Calculated properties

Formula  Symmetry  System  Method  Remark  Result  measured
Ba2Ca3Bi4 intermetallic  P2_1/c, monoclinic  -  HSE06+SOC  -  electrical conductivity per relaxation time σ/τ of the undoped material at 300 K 0.0042 ×10¹⁸ per Ω m s; electrical conductivity per relaxation time σ/τ of the undoped material at 600 K 0.27 ×10¹⁸ per Ω m s; electrical conductivity per relaxation time σ/τ of the undoped material at 900 K 1.3 ×10¹⁸ per Ω m s  -
scheelite-type SrMoO4  I4_1/a, tetragonal  interstitial molybdenum  r²SCAN with HSE06 band edges  further charges may be stable  photoluminescence linewidth at 300 K for recombination of a valence-band hole with the defect in charge state +1 0.58 eV  -
Zr2Pt9Cu intermetallic  P4/mmm, tetragonal  -  r²SCAN  -  G-modulus 86.9 GPa; modulus of elasticity 232 GPa; Poisson's ratio ν 0.34; D_calc 17.7 g cm⁻³; bulk modulus of elasticity 238 GPa; universal anisotropy index A^U 0.38  -
MoSeS  P-3m1  N on S's site  r²SCAN+rVV10 with HSE06 band edges  -  acceptor level (−1/0) above Ev 0.29 eV; acceptor level (−1/0) below Ec 1.01 eV  -
scandium indium nitride Sc4InN3  P6_3/mmc, hexagonal  -  r²SCAN  -  one-dimensional rms displacement of Sc atoms at 298 K 0.059 Å; one-dimensional rms displacement of In atoms at 298 K 0.086 Å; one-dimensional rms displacement of N atoms at 298 K 0.064 Å  -
Al0.5Ga0.5As/AlAs heterojunction, strained to GaAs (001)  -  -  HSE06+SOC  -  CBO (AlAs − Al0.5Ga0.5As) -0.280 eV; VBO (Al0.5Ga0.5As − AlAs) 0.296 eV; calculated band gap of Al0.5Ga0.5As 1.956 eV; calculated band gap of AlAs 1.971 eV  -
Heusler Co2MnGa  Fm-3m, cubic  under uniaxial strain of -0.8% in the [110] direction  HSE06  -  N(E) within ~0.2 eV of EF 0.283 states/eV per atom; spin polarization around the Fermi energy -12.60 %; largest single-site spin moment (m_max) 3.988 μ_B  unstrained Co2MnGa (L21, Fm-3m): ordered moment = 3 μB (for Mn)
VPdAu intermetallic  Pmmm, orthorhombic  superlattice with 1/1 periodicity  PBEsol  -  average bond length from Au to its 12 closest atoms 2.754 Å  -